Computed values

CuGaHfPt (#216) by DFT (r2SCAN) => Hf 5d contribution to N(EF) in states per eV per Hf atom 0.56, Pt 5d contribution to N(EF) in states per eV per Pt atom 0.18, Cu 3d contribution to N(EF) in states per eV per Cu atom 0.12, Ga 4s contribution to N(EF) in states per eV per Ga atom 0.013, Ga 4p contribution to N(EF) in states per eV per Ga atom 0.20
ScZn11Ga (C2/m) by DFT (r2SCAN) => Sc 3d contribution to N(EF) in states per eV per Sc atom 0.74, Zn 3d contribution to N(EF) in states per eV per Zn atom 0.006, Ga 4s contribution to N(EF) in states per eV per Ga atom 0.036, Ga 4p contribution to N(EF) in states per eV per Ga atom 0.24
Al4La (#139) by DFT (r2SCAN) => La 5d contribution to N(EF) in states per eV per La atom 0.83, La 4f contribution to N(EF) in states per eV per La atom 0.18, Al 3p contribution to N(EF) in states per eV per Al atom 0.23
UCoGa5 (P4/mmm) by DFT (r2SCAN) => U 6d contribution to N(EF) in states per eV per U atom 0.30, U 5f contribution to N(EF) in states per eV per U atom 1.26, Co 3d contribution to N(EF) in states per eV per Co atom 0.48, Ga 4s contribution to N(EF) in states per eV per Ga atom 0.021, Ga 4p contribution to N(EF) in states per eV per Ga atom 0.20
MgSnZr (#62) by DFT (r2SCAN) => Zr 4d contribution to N(EF) in states per eV per Zr atom 0.86, Sn 5s contribution to N(EF) in states per eV per Sn atom 0.009, Sn 5p contribution to N(EF) in states per eV per Sn atom 0.14
Pt2RhRu (#8) by DFT (r2SCAN) => Ru 4d contribution to N(EF) in states per eV per Ru atom 1.25, Rh 4d contribution to N(EF) in states per eV per Rh atom 1.13, Pt 5d contribution to N(EF) in states per eV per Pt atom 0.78
Ca2MgSn (#225) by DFT (r2SCAN) => Ca 3d contribution to N(EF) in states per eV per Ca atom 0.44, Sn 5s contribution to N(EF) in states per eV per Sn atom 0.028, Sn 5p contribution to N(EF) in states per eV per Sn atom 0.080
AgGa4Y2Zn3 (#115) by DFT (r2SCAN) => Y 4d contribution to N(EF) in states per eV per Y atom 0.66, Ag 4d contribution to N(EF) in states per eV per Ag atom 0.074, Zn 3d contribution to N(EF) in states per eV per Zn atom 0.016, Ga 4s contribution to N(EF) in states per eV per Ga atom 0.037, Ga 4p contribution to N(EF) in states per eV per Ga atom 0.33
Ho3WB7 (Cmcm) by DFT (r2SCAN) => Ho 5d contribution to N(EF) in states per eV per Ho atom 0.18, W 5d contribution to N(EF) in states per eV per W atom 0.29, B 2p contribution to N(EF) in states per eV per B atom 0.049
Pd4AuAl (C2/m) by DFT (r2SCAN) => Pd 4d contribution to N(EF) in states per eV per Pd atom 0.33, Au 5d contribution to N(EF) in states per eV per Au atom 0.13, Al 3p contribution to N(EF) in states per eV per Al atom 0.27
MnP2Rh (#26) by DFT (r2SCAN) => Mn 3d contribution to N(EF) in states per eV per Mn atom 0.68, Rh 4d contribution to N(EF) in states per eV per Rh atom 0.37, P 3p contribution to N(EF) in states per eV per P atom 0.17
LaPRh2Sn (#129) by DFT (r2SCAN) => La 5d contribution to N(EF) in states per eV per La atom 0.52, La 4f contribution to N(EF) in states per eV per La atom 0.057, Rh 4d contribution to N(EF) in states per eV per Rh atom 0.32, Sn 5s contribution to N(EF) in states per eV per Sn atom 0.029, Sn 5p contribution to N(EF) in states per eV per Sn atom 0.31, P 3p contribution to N(EF) in states per eV per P atom 0.21
Cu2Si (#189) by DFT (r2SCAN) => Cu 3d contribution to N(EF) in states per eV per Cu atom 0.087, Si 3p contribution to N(EF) in states per eV per Si atom 0.29
Al3Mo (#12) by DFT (r2SCAN) => Mo 4d contribution to N(EF) in states per eV per Mo atom 0.038, Al 3p contribution to N(EF) in states per eV per Al atom 0.015
SrNi6Si4 (P-6m2) by DFT (r2SCAN) => Sr 4d contribution to N(EF) in states per eV per Sr atom 0.42, Ni 3d contribution to N(EF) in states per eV per Ni atom 0.47, Si 3p contribution to N(EF) in states per eV per Si atom 0.28
AuPbSb (#186) by r2SCAN+rVV10 => Au 5d contribution to N(EF) in states per eV per Au atom 0.048, Pb 6s contribution to N(EF) in states per eV per Pb atom 0.009, Pb 6p contribution to N(EF) in states per eV per Pb atom 0.25, Sb 5s contribution to N(EF) in states per eV per Sb atom 0.034, Sb 5p contribution to N(EF) in states per eV per Sb atom 0.25